Calculated properties

alpha-Sn in Fd-3m (+1.5% biaxial strain in the (001) plane) was studied in LDA (VWN), where its DOS within ~0.2 eV of EF equals 0.102 states/eV per atom.
L21 ZrAu₂In was studied in DFT (LDA), where its DOS within ~0.2 eV of EF equals 0.337 states/eV per atom.
Within DFT-PBE, hexagonal Au₂AgSn intermetallic in P6̄m2, #187 is found to have a DOS within ~0.2 eV of EF of 0.467 states/eV per atom and an average Fermi velocity of 8.164 10⁵ m/s.
tetragonal CuAl₃ intermetallic in I4/mmm, #139 was studied in PW91, where its DOS within ~0.2 eV of EF equals 0.341 states/eV per atom and its average Fermi velocity equals 12.38 10⁵ m/s.
blue gold (AuIn₂) was studied in PBEsol+D3(BJ), where its DOS within ~0.2 eV of EF equals 0.346 states/eV per atom and its average Fermi velocity equals 11.45 10⁵ m/s.
Within rev-vdW-DF2, ZrPdSe4 in P2/m (-1.2% uniaxial strain along [001]) is found to have a DOS within ~0.2 eV of EF of 0.318 states/eV per atom, a ΔE vs. the undeformed cell of 0.636 meV/atom and an applied uniaxial stress (σ > 0 for tension) of -0.614 GPa.